Simulation summary

Cr3Fe intermetallic in No. 63 was studied in PBEsol+DMFT, where its Sommerfeld coefficient γ equals 29.888 mJ/(mol K²). Y5ScCu6 intermetallic in No. 71 was studied in r2SCAN, where its distance to the convex hull equals 27 meV atom⁻¹, its atomisation energy per atom equals 4.22 eV atom⁻¹, its D(EF) equals 0.54 per eV per atom, its band value of the electronic specific heat coefficient equals 15.4 mJ/(mol K²) and its density equals 5.99 g cm⁻³. Within r2SCAN, NaLi3Ru2O6 in C2/m is found to have a distance to the convex hull of 17 meV atom⁻¹, an atomisation energy per atom of 4.61 eV atom⁻¹, a D(EF) of 0.08 per eV per atom, a band value of the electronic specific heat coefficient of 2.3 mJ/(mol K²) and a density of 5.02 g cm⁻³. Na2AmS3 in C2/m was studied in r2SCAN, where its distance to the convex hull equals 28 meV atom⁻¹, its atomisation energy per atom equals 3.75 eV atom⁻¹, its D(EF) equals 0.27 per eV per atom, its band value of the electronic specific heat coefficient equals 3.84 mJ/(mol K²), its density equals 4.65 g cm⁻³ and its formation enthalpy with spin-orbit coupling equals -1.582 eV atom⁻¹. Within r2SCAN, Y3Co2Ge3 (yttrium cobalt germanide) in No. 63 is found to have a phonon entropy at 50 K of 21.6 J/(mol K), a phonon entropy at 100 K of 87.2 J/(mol K), a phonon entropy at 200 K of 196.8 J/(mol K), a phonon entropy at 298 K of 270.4 J/(mol K), a phonon entropy at 600 K of 405.6 J/(mol K) and a phonon entropy at 1000 K of 507.2 J/(mol K). Within r2SCAN, LaZn3 intermetallic in No. 59 is found to have a distance to the convex hull of 41 meV atom⁻¹, an atomisation energy per atom of 2.43 eV atom⁻¹, a D(EF) of 0.63 per eV per atom, a band value of the electronic specific heat coefficient of 5.96 mJ/(mol K²) and a density of 6.70 g cm⁻³. Within r2SCAN, TiPdAuIn intermetallic in No. 216 is found to have a distance to the convex hull of 63 meV atom⁻¹, an atomisation energy per atom of 4.14 eV atom⁻¹, a D(EF) of 0.56 per eV per atom, a band value of the electronic specific heat coefficient of 5.28 mJ/(mol K²), a density of 11.26 g cm⁻³ and a formation enthalpy with spin-orbit coupling of -0.499 eV atom⁻¹. Within r2SCAN, bradleyite (CMgNa3O7P) is found to have a heat capacity at 50 K and constant volume of 36 J/(mol K), a heat capacity at 100 K and constant volume of 105 J/(mol K), a heat capacity at 200 K and constant volume of 182 J/(mol K), a heat capacity at 298 K and constant volume of 224 J/(mol K), a heat capacity at 600 K and constant volume of 282 J/(mol K) and a heat capacity at 1000 K and constant volume of 306 J/(mol K). Within PET-OMAD-S (machine-learned potential), ScIn2AlN4 in I-4 is found to have a softest optical mode frequency at q = 0 (negative if unstable) of 130.5 cm^-1, a directionally averaged linear coefficient of thermal expansion (CTE) at 300 K of 3.358 ×10⁻⁶ K⁻¹, a macroscopic Grüneisen parameter at 300 K of 0.670, a Cp(300 K) of 148.08 J/(mol K) and an entropy at 298.15 K of 147.28 J/(mol K). PuB2 in P6/mmm was studied in r2SCAN, where its distance to the convex hull equals 26 meV atom⁻¹, its atomisation energy per atom equals 5.69 eV atom⁻¹, its D(EF) equals 0.76 per eV per atom, its band value of the electronic specific heat coefficient equals 5.40 mJ/(mol K²), its density equals 12.47 g cm⁻³ and its formation enthalpy with spin-orbit coupling equals -0.533 eV atom⁻¹. As measured, it has a density of 12.67 g/cm³ (hexagonal, theoretical density from lattice). non-crystalline 62.4SiO2·17.6La2O3·20HfO2 was studied in r2SCAN+rVV10 (remark: a learned potential made the glass), where its S_vib at T = 300 K equals 2.24 k_B per atom and its zero-point vibrational energy (ZPVE) equals 83.4 meV atom⁻¹. SrScMg4 in F-43m was studied in r2SCAN, where its distance to the convex hull equals 75 meV atom⁻¹, its atomisation energy per atom equals 2.11 eV atom⁻¹, its D(EF) equals 0.72 per eV per atom, its band value of the electronic specific heat coefficient equals 10.20 mJ/(mol K²) and its density equals 2.36 g cm⁻³. MgYCu2 intermetallic in No. 225 was studied in PBEsol, where its softest optical mode frequency at q = 0 (negative if unstable) equals 81.81 cm^-1, its directionally averaged linear coefficient of thermal expansion (CTE) at 300 K equals 15.87 ×10⁻⁶ K⁻¹, its macroscopic Grüneisen parameter at 300 K equals 1.612, its Cp(300 K) equals 99.52 J/(mol K) and its entropy at 298.15 K equals 153.36 J/(mol K). Within r2SCAN, La5AuGa4 intermetallic in No. 123 is found to have a distance to the convex hull of 72 meV atom⁻¹, an atomisation energy per atom of 4.10 eV atom⁻¹, a D(EF) of 0.68 per eV per atom, a band value of the electronic specific heat coefficient of 16.0 mJ/(mol K²), a density of 7.25 g cm⁻³ and a formation enthalpy with spin-orbit coupling of -0.663 eV atom⁻¹. Within r2SCAN, Hf2NiZn3 in Pmm2 is found to have a distance to the convex hull of 63 meV atom⁻¹, an atomisation energy per atom of 3.93 eV atom⁻¹, a D(EF) of 0.73 per eV per atom, a band value of the electronic specific heat coefficient of 10.38 mJ/(mol K²), a density of 10.64 g cm⁻³ and a formation enthalpy with spin-orbit coupling of -0.301 eV atom⁻¹. Within r2SCAN, ZrTi5N6 (zirconium titanium nitride) in No. 12 is found to have a distance to the convex hull of 39 meV atom⁻¹, an atomisation energy per atom of 6.73 eV atom⁻¹, a D(EF) of 0.42 per eV per atom, a band value of the electronic specific heat coefficient of 11.8 mJ/(mol K²) and a density of 5.77 g cm⁻³. VPt3 intermetallic in No. 221 (at 6 GPa) was studied in PBEsol+DMFT, where its Sommerfeld coefficient γ equals 38.460 mJ/(mol K²). Within PBEsol+DMFT, NbS2 in P-6m2 (at 4 GPa) is found to have a Sommerfeld coefficient γ of 7.161 mJ/(mol K²). As measured, NbS2 (phase not stated) at ambient pressure has a Sommerfeld coefficient of 10.71 mJ/(mol K²). Within PBEsol+DMFT, TiNb2Co intermetallic in No. 44 is found to have a Sommerfeld coefficient γ of 19.236 mJ/(mol K²). V2Ru4ZnSn in P4/mmm (element: Sn) was studied in harmonic phonons in HSE06 (as a correction to r2SCAN's), where its first phononic band gap edge ratio ω_top/ω_bottom from HSE06 (1 when there is no gap) equals 1, its HSE06 zero-point energy equals 37.5 meV atom⁻¹, its HSE06 vibrational entropy S_vib at 298 K equals 223.2 J/(mol K), its HSE06 harmonic constant-volume heat capacity CV at 298 K equals 184.0 J/(mol K), its average vibrational frequency of Sn (HSE06) equals 191 cm^-1 and its average Sn force constant calculated with the HSE06 hybrid functional equals 289 N/m. Co3CuO16P4 in No. 6 was studied in r2SCAN+U, where its heat capacity at 50 K and constant volume equals 48 J/(mol K), its heat capacity at 100 K and constant volume equals 149 J/(mol K), its heat capacity at 200 K and constant volume equals 300 J/(mol K), its heat capacity at 298 K and constant volume equals 391 J/(mol K), its heat capacity at 600 K and constant volume equals 521 J/(mol K) and its heat capacity at 1000 K and constant volume equals 566 J/(mol K). HfVSi in I4/mmm was studied in r2SCAN, harmonic, where its edge wavenumber ratio ν_high/ν_low for the first gap in the r2SCAN lattice vibration spectrum (1 in the absence of a gap) equals 1.13, its DFT-r2SCAN zero point energy equals 44.4 meV atom⁻¹, its r2SCAN vibrational entropy at 298 K equals 78.0 J/(mol K) and its harmonic ρc_v(298 K) from r2SCAN equals 2.296 MJ/(m³·K). Within r2SCAN, Sc2HfInC in P4/mmm is found to have a distance to the convex hull of 25 meV atom⁻¹, an atomisation energy per atom of 5.62 eV atom⁻¹, a D(EF) of 0.39 per eV per atom, a band value of the electronic specific heat coefficient of 4.60 mJ/(mol K²), a density of 7.11 g cm⁻³ and a formation enthalpy with spin-orbit coupling of -0.737 eV atom⁻¹. Ti2Fe3Si4 in Cmce was studied in r2SCAN, where its distance to the convex hull equals 57 meV atom⁻¹, its atomisation energy per atom equals 5.15 eV atom⁻¹, its D(EF) equals 0.44 per eV per atom, its band value of the electronic specific heat coefficient equals 9.27 mJ/(mol K²) and its density equals 5.52 g cm⁻³.